Computed values

Crystal  Space group  Theory  Result
monoclinic lithium manganese hafnium selenide Li2MnHf2Se6  C2/m  r²SCAN  effective electron mass in the b direction 0.49 m0; electron eff. mass (16° off the (100) normal) 0.64 m0; electron effective mass along a direction 16° from [001] 1.4 m0
monoclinic potassium thallium bromide KTl2Br4  P2/m  r2SCAN+rVV10  effective electron mass in the b direction 1.0 m0; effective electron mass at 12° to the a direction 6.8 m0; me* at 12° from the ab-plane normal 12 m0
Ba2HOAt  C2/m  r2SCAN+rVV10  electron effective mass along a direction 8° from [001] 0.64 m0; electron eff. mass (8° off the (100) normal) 2.4 m0; effective electron mass in the b direction 2.6 m0
tetragonal Rb2TaSBr5  I4mm  r2SCAN+rVV10  mn* parallel to the (001) plane 0.91 m0
Cs3Nd2BiSe6  C2/m  r2SCAN+rVV10  me* at 4° from the ab-plane normal 0.56 m0; effective electron mass in the b direction 0.64 m0; effective electron mass at 4° to the a direction 0.68 m0
GaSnTaO6  P-31c  r²SCAN  mn* parallel to the (001) plane 0.87 m0; electron effective mass me* along the c direction 0.72 m0
trigonal barium zinc manganese fluoride BaZnMnF6  P312  r2SCAN+U  mn* parallel to the (001) plane 0.53 m0; electron effective mass me* along the c direction 0.57 m0
orthorhombic Cs2HgBrCl3  Immm  r2SCAN+rVV10  effective electron mass in the b direction 0.44 m0; electron effective mass along the a axis 0.50 m0; electron effective mass me* along the c direction 1.5 m0
orthorhombic CdC10N2H8Br2  Cmmm  r2SCAN+rVV10  electron effective mass me* along the c direction 1.6 m0; effective electron mass in the b direction 37 m0; electron effective mass along the a axis 47 m0
monoclinic potassium hafnium fluoride K5Hf2F13  C2/m  r²SCAN  effective electron mass at 17° to the a direction 0.63 m0; effective electron mass m*e (⊥ to that direction) 0.65 m0
monoclinic sodium uranium vanadium sulfide Na3UV2S6  C2/m  r²SCAN  electron effective mass along the a axis 3.1 m0; effective electron mass in the b direction 4.3 m0; out-of-plane (⊥ ab) electron effective mass m* 8.6 m0
Ba2NdMoO6  C2/m  r2SCAN+U  electron eff. mass (2° off the (100) normal) 0.62 m0; electron effective mass along a direction 2° from [001] 1.3 m0; effective electron mass in the b direction 1.3 m0
monoclinic barium cerium thorium nitride Ba2CeThN4  P2/m  r²SCAN  electron effective mass along an axis tilted 10 degrees from [10−1] 0.39 m0; effective electron mass in the b direction 0.55 m0; electron effective mass along an axis tilted 7 degrees from [101] 0.60 m0
trigonal lithium barium cobalt hydride LiBa2CoH6  P-3m1  r²SCAN  mn* parallel to the (001) plane 3.1 m0; electron effective mass me* along the c direction 0.43 m0
rhombohedral rubidium neodymium erbium oxide Rb4Nd3ErO8  R-3m  r²SCAN  mn* parallel to the (001) plane 0.65 m0; electron effective mass me* along the c direction 0.63 m0
NaGaSeS  Cc  r2SCAN+rVV10  effective electron mass in the b direction 0.26 m0; electron eff. mass (12° off the (100) normal) 0.28 m0; electron effective mass along a direction 12° from [001] 0.29 m0